Calculated properties

PtZn2Au (space group No. 123)
functional: WC
remark: doubtful: it includes the strain energy of another functional's geometry
formation energy referenced to the P4/mmm phases of PtAu3 and PtZn3: -247.8 meV atom⁻¹